Computed values

| Compound | Space group | System | Functional | Remark | Result |
|---|---|---|---|---|---|
| tetragonal CuHg2GaS4 (copper mercury gallium sulfide) | I-4 | H interstitial (H_i), growth conditions most conducive to defect formation | r2SCAN with HSE06 band edges | - | ΔHf (EF = E_VBM + Eg/2) 0.97 eV |
| hexagonal TmAgSi (thulium silver silicide) | P-62m | - | r2SCAN with spin–orbit coupling | The undoped crystal's own electrons and holes change the coefficient by 10 μV/K or more up to 10²¹ per cm³ at 300 K, up to 10²¹ at 600 K and up to 10²¹ at 900 K, and the second set's often at heavier doping and lower temperature too. Those values, of which some even have their sign reversed, hang on the overlap, and on giving electrons and holes the same relaxation time. r2SCAN can close a real gap. In the DFT code and without spin-orbit coupling, HSE06 gives these bands no gap | σaa/τ at zero doping and T = 300 K 26 ×10¹⁸ per Ω m s; σaa/τ at zero doping and T = 600 K 28 ×10¹⁸ per Ω m s; σaa/τ at zero doping and T = 900 K 31 ×10¹⁸ per Ω m s; undoped electrical conductivity over relaxation time along the c axis at room temperature 75 ×10¹⁸ per Ω m s; undoped electrical conductivity over relaxation time along the c axis at 600 K 82 ×10¹⁸ per Ω m s; undoped electrical conductivity over relaxation time along the c axis at 900 K 91 ×10¹⁸ per Ω m s |
| trigonal LiNaGeF6 | P312 | - | DFT (r2SCAN) | - | average atomic basin volume of sodium from Bader analysis 8.4 Å3; average atomic basin volume of lithium from Bader analysis 2.9 Å3; average atomic basin volume of germanium from Bader analysis 5.4 Å3; average atomic basin volume of fluorine from Bader analysis 14.9 Å3 |
| trigonal PbHgS2 (lead mercury sulfide) | P3m1 | at 2 GPa | SCAN | - | theoretical bandgap 0.91 eV |
| In2Ga2P3Bi | Cmm2 | - | r2SCAN+rVV10 | - | V/N 25.3 Å^3/atom |
| trigonal SnTl2TeO6 | P-31c | - | r2SCAN+rVV10 | - | average atomic basin volume of thallium from Bader analysis 30.1 Å3; average atomic basin volume of tin from Bader analysis 10.2 Å3; average atomic basin volume of tellurium from Bader analysis 8.7 Å3; average atomic basin volume of oxygen from Bader analysis 15.0 Å3 |
| orthorhombic K2InSb (potassium indium antimonide) | Pbcm | - | r2SCAN+rVV10 | - | 3p-projected electron count per K site in the occupied bands 6.0; band center ε_3p − EF of occupied K states -14.89 eV; 5s-projected electron count per In site in the occupied bands 1.2; band center ε_5s − EF of occupied In states -5.18 eV; 5p-projected electron count per In site in the occupied bands 2.1; 5s-projected electron count per Sb site in the occupied bands 1.7 |
| Na4GaCl5 | C2/m | - | DFT (r2SCAN) | - | energy above the convex hull 68 meV atom⁻¹; crystal binding energy relative to isolated atoms 3.17 eV per atom; crystallographic density Dx 2.42 g/cm³ |
| monoclinic KYbBr3 (potassium ytterbium bromide) | Cm | - | r2SCAN+rVV10 | - | splitting of the top two valence bands 0.00 eV |
| monoclinic SrSnV2O8 (strontium tin vanadium oxide) | C2/c | La on the Sr site (La_Sr) | r2SCAN with HSE06 band edges | further charges may be stable | number of unpaired spins in charge state +1 0.00; number of unpaired spins in charge state 0 1 |
| rhombohedral Mg-Au-Zn compound Mg4AuZn3 | R-3m | - | DFT (r2SCAN) | - | ε2^inter(0.5 eV) 79; ε2^inter(0.75 eV) 52; ε2^inter(1 eV) 76; ε2^inter(1.25 eV) 55; ε2^inter(1.5 eV) 26; ε2^inter(2 eV) 9.1 |
| (10-10) hexagonal Ba-La-Ag compound Ba2LaAg6 surface | P6/mmm | film thickness 7.2 Å | hybrid DFT (HSE06) | doubtful | electronic density of states near the Fermi level (within about 0.2 eV) 0.572 states/eV per atom |
| Cu(001)/Sr-terminated orthorhombic perovskite-structured SrHfO3(101) interface | - | - | r2SCAN+rVV10 with HSE06 band edges | - | n-type barrier height 2.38 eV |
| K0.5Ag0.5NbO3/BaTiO3 heterostructure, pseudomorphic on AgNbO3(001) | - | - | a dielectric-dependent hybrid with spin–orbit coupling | this method failed a lab check: barrier for electrons | conduction band lineup (BaTiO3 measured from K0.5Ag0.5NbO3) 0.460 eV |
| P63/mmc Ta2GaC(0001) on R-3 ZnSnF6(01-12) | - | - | r2SCAN+rVV10 with HSE06 band edges | this method failed a lab check: a barrier's change between two metals on one substrate | n-type barrier height 0.0667 eV; p-type barrier height 6.26 eV |
| (100) C15 Rh2La surface | Fd-3m | terminated by half a layer of Rh, with La beneath | DFT (r2SCAN) | - | outward displacement of the outermost Rh atoms relative to the slab centre -0.21 Å |
| rock-salt BaSe | Fm-3m | electrons | r2SCAN with spin–orbit coupling | - | maximum power factor per unit relaxation time (PF/τ) at room temperature 10 ×10¹⁰ W/(m K² s); maximum power factor per unit relaxation time (PF/τ) at 600 K 29 ×10¹⁰ W/(m K² s); maximum power factor per unit relaxation time (PF/τ) at 900 K 52 ×10¹⁰ W/(m K² s) |
| tetragonal Ni-Al-Sn compound Ni12Al3Sn | P4/mmm | - | DFT (r2SCAN) | - | Ni-3d N(EF) per eV per Ni atom 0.62; Al-3p N(EF) per eV per Al atom 0.14; Sn-5s N(EF) per eV per Sn atom 0.070; Sn-5p N(EF) per eV per Sn atom 0.17 |
| (001) triclinic Cs-Au compound Cs3Au7 surface | P-1 | - | r2SCAN+rVV10 | - | surface energy σ 0.34 J/m² |
| La2C | R-3m | - | r2SCAN+rVV10 | - | Vzz at the La nucleus -12.8 ×10²¹ V/m²; electric field gradient asymmetry η at the lanthanum nucleus 0.00; magnitude of the La quadrupole coupling constant 64.0 MHz; highest ν_NQR(La) 13.7 MHz; Vzz at the C nucleus 0.26 ×10²¹ V/m²; electric field gradient asymmetry η at the carbon nucleus 0.00 |
| Ba5Mg4In4 | C2/m | - | DFT-PBEsol | doubtful: it relaxed to a cell whose proportions differ from the given one's by over 8%; without LO-TO splitting | highest optical phonon frequency at Γ 206 cm^-1 |
| monoclinic UK2Sb2Se6 | C2/m | - | hybrid DFT (HSE06) | - | theoretical Eg (direct) 1.99 eV |
| tetragonal MnGe2 (manganese germanide) | I4/mcm | - | DFT (r2SCAN) | - | V/N 15.2 Å^3/atom |
| Sr2Ca2SbAsO | I4mm | - | r2SCAN+rVV10 | - | effective hole mass parallel to the ab plane 0.29 m_0; effective mass of holes in the c direction 14 m_0 |
| monoclinic Sr-Ir-In compound Sr4Ir2In3 | C2/m | - | DFT (r2SCAN) | - | DOS(EF) 0.57 per eV per atom |
| monoclinic Bi2Sb2S2TeSe3 | Cm | - | r2SCAN+D3(BJ) | - | mean interatomic distance between tellurium and its 3 nearest neighbouring atoms 2.971 Å; mean interatomic distance between selenium and its 3 nearest neighbouring atoms 2.878 Å |
| triclinic NiVF6 (nickel vanadium fluoride) | P-1 | - | r2SCAN+U and HSE06 | - | band center of the strongest IR absorption 572 cm^-1; IIR of the strongest band 999 km/mol; total infrared intensity 3529 km/mol; highest longitudinal-optic (LO) polar mode frequency 738 cm^-1 |
| rhombohedral La2BiSb (lanthanum bismuth antimonide) | R-3m | - | r2SCAN+rVV10 | - | B0 55 GPa |
| Sr2NiIr | R3m | - | r2SCAN+rVV10 | - | V/N 30.0 Å^3/atom |
| monoclinic Li3YSc2Te6 (lithium yttrium scandium telluride) | C2/m | - | r2SCAN+rVV10 | - | effective mass of electrons 0.52 m_0 |
| monoclinic Nd2AlGe6 (neodymium aluminum germanide) | C2/m | (11-1) slab, terminated by 3 Ge, with 2 Nd beneath | DFT (r2SCAN) | - | work function φ 4.14 eV |
| triclinic Mg3BiSb (magnesium bismuth antimonide) | P-1 | - | r2SCAN+rVV10 | - | shear modulus 12.3 GPa; Young modulus 32.9 GPa; Poisson's ratio σ 0.34; crystallographic density Dx 4.44 g/cm³; hydrostatic bulk modulus 32.4 GPa; universal elastic anisotropy index 5.1 |